First-principles data

compound; symmetry; case; functional; remark; result
AgGaNb₂S₅; P3m1; -; r2SCAN+rVV10; -; energy of formation -0.96 eV per atom
BeZnSn₂As₄; I4̄; -; HSE06 hybrid DFT; -; volume 23.7 Å³ per atom
CaMg₄Ga₂; P4₂/mnm; -; r2SCAN meta-GGA; -; "plasma frequency 3.48 eV; rms Fermi velocity 4.80 ×10⁵ m/s; resistivity times mean free path 21.1 ×10⁻¹⁶ Ω m²; lowest plasma frequency 3.25 eV; highest plasma frequency 3.92 eV; resistivity times mean free path along best axis 17.5 ×10⁻¹⁶ Ω m²"
K2LaBiO4; P2/m; -; r2SCAN + spin-orbit coupling; -; r2SCAN gap with the coupling 1.92 eV
Sr₂Mg₅Al₅; Pmmm; -; r2SCAN meta-GGA; -; resistivity times mean free path along worst axis 21.9 ×10⁻¹⁶ Ω m²
Cd2OSe; P3m1; at 1 GPa; HSE06 hybrid DFT; -; lowest optical phonon at the zone centre (negative if imaginary) 37.72 cm⁻¹
NiCu₄Zn₃; Immm; -; r2SCAN meta-GGA; -; "electrons per atom (filled shells, Ni 3d) 9.1; band centre from the Fermi level (filled shells, Ni 3d) -1.70 eV; electrons per atom (filled shells, Cu 3d) 9.8; band centre from the Fermi level (filled shells, Cu 3d) -3.25 eV; electrons per atom (filled shells, Zn 3d) 10; band centre from the Fermi level (filled shells, Zn 3d) -7.67 eV"
SrY₅Zn₆; Cmmm; -; r2SCAN meta-GGA; -; energy of formation -0.33 eV per atom
NaYCu2P2; P-3m1; -; r2SCAN meta-GGA; -; "field gradient Vzz (Na) -0.37 ×10²¹ V/m²; field gradient's asymmetry (Na) 0.00; quadrupole coupling size (Na) 0.939 MHz; highest NQR line (Na) 0.469 MHz; field gradient Vzz (Y) 0.24 ×10²¹ V/m²; field gradient's asymmetry (Y) 0.00"
MgRh on In2AsP(001); -; -; r2SCAN with HSE06 band edges; this method failed its lab check; "electron barrier -0.01 eV; hole barrier 0.76 eV"
KYMnS3; Cmcm; -; r2SCAN+rVV10; -; "field gradient Vzz (K) -0.21 ×10²¹ V/m²; field gradient's asymmetry (K) 0.69; quadrupole coupling size (K) 0.305 MHz; highest NQR line (K) 0.164 MHz; field gradient Vzz (Y) 4.84 ×10²¹ V/m²; field gradient's asymmetry (Y) 0.44"
U₃Cu₃Sb₄; I4̄3d; -; r2SCAN meta-GGA; -; "electrons per atom (filled shells, U 6d) 2.6; electrons per atom (filled shells, U 5f) 3.2; electrons per atom (filled shells, Cu 3d) 9.7; band centre from the Fermi level (filled shells, Cu 3d) -4.01 eV; electrons per atom (filled shells, Sb 5s) 1.5"